Simulation summary

crystal  space group  case  functional  mean linear thermal expansion coefficient from 300 to 1000 K by molecular dynamics with a universal interatomic potential [×10⁻⁶ K⁻¹]
AsPSiZn  I2₁2₁2₁  temperature: 1000  PET-MAD, by classical dynamics  8.1